DFT results

## luberoite (Pt$_{5}$Se$_{4}$)
r²SCAN results
cell volume V: 338.0 Å³
number of atoms in the cell: 18

## NiZr (space group Pm-3m)
r²SCAN results
cell volume V: 32.52 Å³
number of atoms in the cell: 2

## Pb2SnTiO6 (space group R3m)
PET-OMAD-S (machine-learned potential) results
cell volume V (hexagonal axes): 388.6 Å³
number of atoms in the cell: 30

## Hf$_{2}$ZrLiN (space group P4/mmm)
HISS results
cell volume V (5 atoms): 86.80 Å³
volume per atom: 17.36 Å³

## TiAl7O12 (space group P1)
r²SCAN results
cell volume V (Z = 1): 171.2 Å³

## Sr$_{3}$Cu$_{4}$Si$_{4}$ (space group Immm)
r²SCAN results
cell volume V: 438.7 Å³
number of formula units Z: 2

## MgCd$_{6}$S$_{7}$ (space group R3m)
PET-OMat-S (machine-learned potential) results
cell volume V (hexagonal axes): 1080 Å³
number of formula units Z: 3

## VCo7 (space group P-6m2)
r²SCAN results
cell volume V (Z = 1): 86.80 Å³